crystal; space group; functional; result
fluorite-type AuGa2; -; RPBE+D3; "cell volume 233.1 Å³; number of atoms in the cell 12"
Ga2Al2PAs3; Cm; PBE; "cell volume 366.9 Å³; number of formula units Z 2"
Na2CN; R3m; r2SCAN+rVV10; "cell volume (hexagonal axes) 258.0 Å³; number of atoms in the cell 12"
CsNaAg4Te3; P4/mmm; r2SCAN+rVV10; "cell volume 246.6 Å³; number of atoms in the cell 9"